Calculated properties

| Formula | Symmetry | System | Functional | Result |
|---|---|---|---|---|
| Rb₂GeS₃ | C2/m | - | r2SCAN+rVV10 | mean on site force constant (Rb) 29 N/m; mean on site force constant (Ge) 268 N/m; mean on site force constant (S) 117 N/m |
| MoCrO₃ | R3c | (0001) surface plane | r2SCAN+U | surface energy 1.59 J/m² |
| L12 SnPd₃ | Pm3̄m | (111) surface plane, top layer SnPd3, then SnPd3 | DFT (r2SCAN) | outer atoms move out from slab middle (Pd) -0.05 Å; outer atoms move out from slab middle (Sn) -0.03 Å |
| Sc2Mo | C2/m | - | DFT (r2SCAN) | field gradient Vzz (Mo) 3.38 ×10²¹ V/m²; field gradient's asymmetry (Mo) 0.91; quadrupole coupling size (Mo) 1.80 MHz; highest NQR line (Mo) 0.482 MHz |
| V₃ScO₄Cl₄ | Fmm2 | - | HSE12 | computed band gap 3.33 eV |
| Tl₃SiTe₃ | P1̄ | - | HSE06 with spin-orbit coupling where it matters, over all directions | mean electron effective mass 0.68 electron masses |
| AlInZnO₄ | Cmcm | Al 2p core level, reference: aluminium, in space group 225 | DFT (r2SCAN) | binding energy from the valence band top 71.86 eV; binding energy shift -0.84 eV; initial state part of the shift -3.13 eV; screening part of the shift 2.29 eV |
| SbI₄ | P4̄3m | - | r2SCAN+rVV10 | volume 42.8 Å³ per atom |
| CuAu-ordered CuInS2 | P-4m2 | - | SevenNet-l3i5+D3(BJ) (machine-learned potential) | lowest optical phonon at the zone centre (negative if imaginary) 57.70 cm⁻¹ |
| Fd3̄m carbon(100) on Fm3̄m zirconia(111), lattice match 3 | - | - | r2SCAN+rVV10 | shortest distance across 1.28 Å |
| Ca8As5I | I-4 | - | r2SCAN+rVV10 shifted to the HSE06 gap | refractive index at long wavelengths 2.80; electronic permittivity 7.84; refractive index at 589 nm 3.27; birefringence at long wavelengths 0.019; birefringence at 589 nm 0.039; onset of direct absorption at 1 per μm 2.43 eV |
| C₆H₃F₃ | C2/c | - | r2SCAN+rVV10 | elastic constant (C46) -2.3 GPa |
| Al₇Mg₂ | P3̄1m | - | DFT (r2SCAN) | formation energy 0.03 eV per atom |
| Rb2Nd2HfS6 | C2/m | - | r2SCAN+rVV10 | formation energy -2.03 eV per atom |
| yttrium dihydride contact to indium phosphide (001) | - | - | DFT (r2SCAN) | interface energy -0.86 J/m² |
| BaMoCoP2 | I-4m2 | - | r2SCAN+SOC | magnetic anisotropy energy 0.046 meV per magnetic atom |
| Ni₂ZrSi₂ | I4/mmm | - | DFT (r2SCAN) | mean on site force constant (Zr) 129 N/m; mean on site force constant (Ni) 172 N/m; mean on site force constant (Si) 225 N/m |
| MgSc₂La₅ | I4mm | - | DFT (r2SCAN) | colour CIELAB (L*) 87; colour CIELAB (a*) 0.00; colour CIELAB (b*) 1; colour CIELAB (C*) 1 |
| PtLaPO | P4/nmm | - | DFT (r2SCAN) | states at the Fermi level 0.32 per eV per atom |
| Nb₃S₅ | P1 | electron transport | HSE06+SOC | Seebeck coefficient at 600 K (doping 1e+18 per cm³) 15 μV/K; Seebeck coefficient at 600 K (doping 1e+19 per cm³) 8 μV/K; Seebeck coefficient at 600 K (doping 1e+20 per cm³) -55 μV/K; Seebeck coefficient at 600 K (doping 1e+21 per cm³) -52 μV/K |
| Sc6MnCo5 | Immm | - | DFT (r2SCAN) | magnetisation 0.29 T; spin polarisation at Fermi level 32 % |
| AuRu₅Y₆ | Immm | 99Ru Mössbauer effect | DFT (r2SCAN) | mean isomer shift against Ru metal -0.19 mm/s |
| C₁₂H₁₂Br₂N₂Zn | P1̄ | (101̄) surface plane, top layer Br (out of H₂Br₂), then H (out of CH), H, ZnBr (out of ZnCBr), C (out of C₂H), half a plane of C₂H₂, N, CH (out of C₂H), N, C (out of ZnCBr), C (out of CH), CH₃, CH, C, C₂H, CH₂, C, H₂Br (out of H₂Br₂) and C | r2SCAN+rVV10 | surface energy 0.21 J/m² |
| BSi2P | I-42d | at 12 GPa | DFT (r2SCAN) | lowest optical phonon at the zone centre (negative if imaginary) 207.7 cm⁻¹ |